Cr(NH3)4O(OH)·2H2O (Cm)
functional: r2SCAN+rVV10
volume of the conventional unit cell (Z = 2): 395.2 Å³
volume per atom: 7.600 Å³